[DFT-r2SCAN] Li2RaZrS4 (I-42m): magnetization M = 0.00 μB per atom
[r2SCANh] chalcopyrite BeSiAs2 (I-42d): magnetization M = 0.00 μB per atom
[DFT-PBE] Gd3Zr2B10 (P6/mmm): magnetization M = 0.00 μB per atom
[DFT-r2SCAN] SrZnAl2Si (I4mm): magnetization M = 0.00 μB per atom
[DFT-r2SCAN] KGa2F7 (I4/mmm): magnetization M = 0.00 μB per atom
[DFT-r2SCAN] Li2Si2O5 (Ccc2): magnetization M = 0.00 μB per atom
[DFT-r2SCAN] Sb12B2O21 (P1): magnetization M = 0.00 μB per atom
[r2SCAN+rVV10] TlUOBr4 (C2/m): magnetization M = 0.00 μB per atom